First-principles data

| Crystal | Space group | System | Functional | Result |
|---|---|---|---|---|
| LiY2AuO2Te2 | P-4m2 | under uniaxial strain of +0.8% in the [100] direction | PET-OMat-S (machine-learned potential) | lowest zone-centre optic mode frequency (negative when imaginary) 20.16 1/cm |
| ScTi6Sn4 | R-3m | - | r2SCAN | 11 component of the elastic stiffness tensor in Voigt notation 180 GPa; 12 component of the elastic stiffness tensor in Voigt notation 56.2 GPa; 13 component of the elastic stiffness tensor in Voigt notation 55.9 GPa; 33 component of the elastic stiffness tensor in Voigt notation 228 GPa; 44 component of the elastic stiffness tensor in Voigt notation 38.2 GPa; 14 component of the elastic stiffness tensor in Voigt notation -14.4 GPa |
| Li3CaY12O12N4 | Im-3m | - | r2SCAN | crystallographic density Dx 5.33 g/cm^3; energy above the lowest-energy combination of other phases 79 meV per atom; cohesive energy (E_coh) 6.27 eV per atom; N(EF) 0.14 per eV per atom |
| Cs2AgVBr6 | Fm-3m | - | r2SCAN+U+rVV10 | electric field gradient (EFG) Vzz at vanadium nuclei 6.97 ×10²¹ V/m²; asymmetry parameter of the electric field gradient at V 0.00; size of the V NMR quadrupolar coupling CQ 8.76 MHz; highest nuclear quadrupole resonance frequency of vanadium 1.88 MHz; electric field gradient (EFG) Vzz at bromine nuclei 26.7 ×10²¹ V/m²; asymmetry parameter of the electric field gradient at Br 0.15 |